First-principles data

PBEsol, Reuss's bound at 300 K predicts that orthorhombic Ti3B4 (No. 71) has a BR (300 K, PBEsol) of 227 GPa.
optB86b-vdW gives monoclinic AuLiI4 (No. 14) an exfoliation energy (E_exf) of 19.2 meV/Å^2.
r2SCAN predicts that antiperovskite K3OI has a directionally averaged hole effective mass (harmonic mean) of 1.421 m0.
PET-OMAD-S (machine-learned potential) gives hexagonal lutetium (No. 194) (remark: without LO-TO splitting) a highest-frequency Γ mode without LO–TO splitting of 112 1/cm.
MS2 gives orthorhombic Pt2Mo (No. 71) (remark: doubtful: it includes the strain energy of another functional's geometry) a formation energy from the elements of -0.4 eV atom⁻¹.
PBE predicts that YCoB (P4/nmm) has a cell volume per atom of 16 Å3/atom.
r2SCAN predicts that Ta3Os2C3 (I4/mmm) (no spin) has a calculated density of 16.57 g/cm^3, a cohesive energy of 8.27 eV atom⁻¹ and a density of states at the Fermi energy of 0.377 per eV per atom.
vdW-DF3-opt2 predicts that NbMoS4 (P-6m2) has a calculated density of 4.76 g/cm^3, a ΔE vs. competing phases of 20 meV per atom and a density of states at the Fermi energy of 0.45 per eV per atom.